MgGeSe3 (P21/m, #11) by r2SCAN+rVV10 → shortest Ge–Se bond length 2.29 angstrom, shortest Mg–Se bond length 2.63 angstrom
Sn4InMg3 (P4/mmm, #123) by r2SCAN → shortest Mg–Sn bond length 3.16 angstrom, shortest In–Sn bond length 3.28 angstrom
InMnYS3 (Pnma, #62) by r2SCAN → shortest Mn–S bond length 2.38 angstrom, shortest In–S bond length 2.72 angstrom, shortest Y–S bond length 2.74 angstrom
GaCu2SeS2 (Cc, #9) by r2SCAN → shortest Cu–S bond length 2.26 angstrom, shortest Ga–S bond length 2.27 angstrom, shortest Ga–Se bond length 2.43 angstrom
TaTi3S8 (R-3m, #166) by r2SCAN+rVV10 → shortest Ti–S bond length 2.42 angstrom, shortest Ta–S bond length 2.44 angstrom
Ir2VTi3 (Pmmm, #47) by r2SCAN → shortest Ti–Ir bond length 2.67 angstrom, shortest Ti–V bond length 2.69 angstrom
Cs5PaS5 (C2) by r2SCAN+rVV10 → shortest Pa–S bond length 2.57 angstrom, shortest Cs–S bond length 3.34 angstrom
Bi9Sb (Cm) by r2SCAN+rVV10 → shortest Bi–Sb bond length 2.99 angstrom, NN Bi–Bi separation 3.06 angstrom
Ag5ZnGa2 (Immm) by r2SCAN → shortest Ag–Ga bond length 2.64 angstrom, shortest Ag–Zn bond length 2.68 angstrom
CdSiAsP (I212121, #24) by r2SCAN → shortest Si–P bond length 2.27 angstrom, shortest Si–As bond length 2.35 angstrom, shortest Cd–P bond length 2.59 angstrom
Au3Pt2La2 (C2/m, #12) by r2SCAN → NN Pt–Pt separation 2.67 angstrom, shortest Pt–Au bond length 2.80 angstrom, shortest La–Pt bond length 2.95 angstrom
Sn2LaSe4 (Cmcm, #63) by r2SCAN+rVV10 → shortest Sn–Se bond length 2.82 angstrom, shortest La–Se bond length 2.96 angstrom
Sr4Sn3VO12 (Fmmm) by r2SCAN+U → shortest V–O bond length 1.94 angstrom, shortest Sn–O bond length 2.00 angstrom, shortest Sr–O bond length 2.83 angstrom
Ba5Rh3N3 (P-62m) by r2SCAN → shortest Rh–N bond length 1.89 angstrom, shortest Ba–N bond length 2.84 angstrom
TiFe3C (Pm-3m) by r2SCAN → shortest Fe–C bond length 1.91 angstrom, shortest Ti–Fe bond length 2.71 angstrom
TiNaRb2F6 (Immm, #71) by r2SCAN+U → shortest Ti–F bond length 1.97 angstrom, shortest Na–F bond length 2.27 angstrom, shortest Rb–F bond length 2.97 angstrom
Cu2Y3Si3 (Cmcm, #63) by r2SCAN → shortest Cu–Si bond length 2.34 angstrom, shortest Y–Si bond length 2.85 angstrom
HgCoC2O6 (R-3, #148) by r2SCAN+U → shortest C–O bond length 1.29 angstrom, shortest Co–O bond length 2.10 angstrom, shortest Hg–O bond length 2.38 angstrom
Ir2PtTe6 (C2/m, #12) by r2SCAN+rVV10 → shortest Ir–Te bond length 2.61 angstrom, shortest Pt–Te bond length 2.69 angstrom
CrMgSF5 (P-1, #2) by r2SCAN+U → NN S–S separation 1.89 angstrom, shortest Cr–F bond length 1.91 angstrom, shortest Mg–F bond length 1.94 angstrom
Lu2Cu2O5 (Pna21) by r2SCAN → shortest Cu–O bond length 1.92 angstrom, shortest Lu–O bond length 2.17 angstrom
Ni3La3Ge (C2/m, #12) by r2SCAN → shortest Ni–Ge bond length 2.39 angstrom, NN Ni–Ni separation 2.52 angstrom, shortest La–Ni bond length 2.90 angstrom
Sn4GaMg5 (P4/mmm, #123) by r2SCAN → shortest Mg–Ga bond length 2.92 angstrom, shortest Mg–Sn bond length 3.17 angstrom
Ga3AuV12 (Pmmm, #47) by r2SCAN → NN V–V separation 2.39 angstrom, shortest V–Ga bond length 2.67 angstrom, shortest V–Au bond length 2.69 angstrom
SrNbO2N (strontium niobium oxynitride) (I4cm, #108) by r2SCAN → shortest Nb–N bond length 1.82 angstrom, shortest Nb–O bond length 2.03 angstrom, shortest Sr–O bond length 2.54 angstrom
Pt9YSb2 (P4/mmm, #123) by r2SCAN → shortest Pt–Sb bond length 2.81 angstrom, NN Pt–Pt separation 2.83 angstrom, shortest Y–Pt bond length 2.88 angstrom
TlFr5Cl6 (C2/m, #12) by r2SCAN+rVV10 → shortest Tl–Cl bond length 3.27 angstrom, shortest Fr–Cl bond length 3.47 angstrom
Sc3PtLi3O8 (R-3m, #166) by r2SCAN → shortest Pt–O bond length 2.04 angstrom, shortest Sc–O bond length 2.09 angstrom, shortest Li–O bond length 2.19 angstrom
BaSr3Ag4 (Pm) by r2SCAN → NN Ag–Ag separation 2.88 angstrom, shortest Sr–Ag bond length 3.30 angstrom, shortest Ba–Ag bond length 3.43 angstrom
tetragonal double perovskite strontium zinc tungstate by r2SCAN → shortest W–O bond length 1.92 angstrom, shortest Zn–O bond length 2.08 angstrom, shortest Sr–O bond length 2.59 angstrom
TaRh2Zn (Fm-3m) by r2SCAN → shortest Rh–Zn bond length 2.67 angstrom, shortest Ta–Rh bond length 2.67 angstrom
Ni7Ta2 (C2/m, #12) by r2SCAN → NN Ni–Ni separation 2.26 angstrom, shortest Ta–Ni bond length 2.63 angstrom